{"compound": "a-Te-Sb (46 at.% Sb, balance Te)", "method": "r2SCAN+rVV10", "remark": "a learned potential made the glass", "density [g/cm³]": 5.89}
{"compound": "CuMnCr2O6", "space_group": "R3", "method": "r2SCAN+U", "density [g/cm³]": 5.47}